PET-OMat-S (machine-learned potential) predicts that AlB2-type ZrB2 in P6/mmm has a unit cell volume (3 atoms) of 30.89 Å³ and a volume per atom of 10.30 Å³.

optB86b-vdW gives MgHfNi4 in F-43m a unit cell volume of 313.0 Å³ and a number of atoms in the cell of 24.

DFT (PBEsol) predicts that tetragonal LiAgGaBO₄ in I4̄, no. 82 has a unit cell volume of 160.3 Å³ and a number of formula units Z of 2.

MACE-MPA-0 (machine-learned potential) predicts that Ge5OSe4 in I4/mmm has a unit cell volume (20 atoms) of 436.2 Å³.

PET-OMat-S (machine-learned potential) gives rhombohedral Cd₄Zn₃S₇ in R3m, no. 160 a unit cell volume (hexagonal axes) of 988.1 Å³ and a number of atoms in the cell of 42.

optB86b-vdW gives orthorhombic Sn₂OS in Pmc2₁, no. 26 a unit cell volume of 182.1 Å³ and a number of atoms in the cell of 8.

EAM (force field) predicts that rhombohedral Cu₃NiAl₄ in R3, no. 146 has a unit cell volume (hexagonal axes, Z = 3) of 351.4 Å³ and a volume per atom of 14.64 Å³.

MACE-MPA-0 (machine-learned potential) gives orthorhombic AlNbO₄ (aluminum orthoniobate) in Pbcn, no. 60 a unit cell volume (Z = 4) of 251.1 Å³ and a volume per atom of 10.46 Å³.

DFT (PBEsol) gives rhombohedral MgPd₄Sn₂ in R3̄m, no. 166 a unit cell volume (hexagonal axes, Z = 3) of 370.4 Å³.

PET-OMat-S (machine-learned potential) gives cubic ScAuCdAl in F4̄3m, no. 216 a unit cell volume (Z = 4) of 305.6 Å³.

SevenNet-0 (machine-learned potential) predicts that tetragonal Y₂CoPt₃Si₄ in P4̄m2, no. 115 has a unit cell volume of 167.9 Å³, a number of atoms in the cell of 10 and a volume per atom of 16.79 Å³.

SevenNet-0 (machine-learned potential) gives CoP3 in Im-3 a unit cell volume (Z = 8) of 460.4 Å³ and a volume per atom of 14.39 Å³.